Computed values

Bi3K3SSe3Te2 (Cm, no. 8) | rMS-RPBEl | unit cell volume 809.3 Å³ | number of formula units Z 2 | volume per atom 33.72 Å³
CoGe2Pd2Ru (P-6m2, no. 187) | SevenNet-l3i5 (machine-learned potential) | unit cell volume 84.02 Å³ | number of atoms in the cell 6
BaO5Sn2 (Cmcm, no. 63) | HSE06 | unit cell volume 466.9 Å³ | number of formula units Z 4
MgPb4S5 (R-3m, no. 166) | r²SCAN | unit-cell volume (hexagonal axes, Z = 3) 744.7 Å³
InPt4Sn7 (P-43m, no. 215) | GGA-PBEsol | conventional cell volume (12 atoms) 266.2 Å³
RuSi2V5 (P-4m2, no. 115) | PET-OMAD-S (machine-learned potential) | volume of the conventional unit cell 100.4 Å³ | number of formula units Z 1
AlCrRuV (F-43m, no. 216) | r²SCAN | volume of the unit cell (16 atoms) 215.2 Å³
PtVS2 (P63/mmc) | r²SCAN | unit-cell volume 124.1 Å³ | number of atoms in the cell 8
Li4BeF6 (Cc) | r²SCAN | unit cell volume 437.4 Å³ | number of atoms in the cell 44
Hf3ZrSe4H8 (R3m) | AM05 | unit cell volume (hexagonal axes) 559.4 Å³ | number of formula units Z 3 | volume per atom 11.65 Å³
Cd3HgS4 (Pm-3m, no. 221) | r²SCAN+rVV10 | unit-cell volume (8 atoms) 161.4 Å³
Ga3Se2Te (C2/m, no. 12) | r²SCAN+D3(BJ) | unit-cell volume (24 atoms) 642.8 Å³ | volume per atom 26.78 Å³
NO3Br (bromine nitrate) (Cmc21, no. 36) | vdW-DF2 | unit cell volume 355.6 Å³ | number of formula units Z 4
B20 CoSi (P213) | GGA-PBE | unit cell volume 86.90 Å³ | number of formula units Z 4
CdMgS2 (Pmc21, no. 26) | HSEsol | unit cell volume 187.4 Å³ | number of formula units Z 2
CNTi2 (Pmmn, no. 59) | PET-MAD-S 1.6 (machine-learned potential) | unit cell volume 78.99 Å³ | number of formula units Z 2
CdH4Zn (Cmmm, no. 65) | SevenNet-l3i5 (machine-learned potential) | unit cell volume (12 atoms) 122.5 Å³
BiNbSi (P4/nmm, no. 129) | BLYP | cell volume (Z = 2) 128.1 Å³
Ir3Si2Th (Imma, no. 74) | r²SCAN | unit cell volume 395.5 Å³ | number of formula units Z 4
spinel magnesium indium oxide (Fd-3m, no. 227) | PW91 | cell volume (Z = 8) 740.0 Å³
MoReSe4 (Cm, no. 8) | PBE+D3(BJ) | conventional cell volume (Z = 2) 234.9 Å³
In2N3Sc (P3m1, no. 156) | PET-OMat-S (machine-learned potential) | volume of the unit cell (Z = 2) 186.7 Å³ | volume per atom 15.55 Å³
fluorite-type cobalt disilicide (Fm-3m, no. 225) | GGA-PBEsol | unit cell volume 149.9 Å³ | number of atoms in the cell 12
Co3Si2Zr (P6/mmm, no. 191) | r²SCAN | volume of the unit cell (Z = 1) 75.42 Å³